First-principles data

r2SCAN+rVV10 gives Tl₃BO₃ (space group No. 176) a conventional cell volume of 270.2 Å³ and a number of atoms in the cell of 14.